First-principles data

* EuCrO4 (I41/amd), (110) surface, 7.7 Å film: MACE-MPA-0 (machine-learned potential) surface energy 0.62 J/m²
* KTeO2Br (P21/m): r2SCAN shifted to the HSE06 gap refractive index at 589 nm (at 42° from c) 1.89, refractive index at 589 nm (along b) 2.00, refractive index at 589 nm (at 33° from a) 2.12
* In4Sn3O12 (P1): r2SCAN meta-GGA elastic constant (C45) -14.5 GPa, elastic constant (C46) -4.1 GPa, elastic constant (C56) -3.8 GPa
* Al2Hf3In3 (P-62m): r2SCAN meta-GGA wavelength (dip in reflectance) 390 nm, reflectance (dip in reflectance) 49 %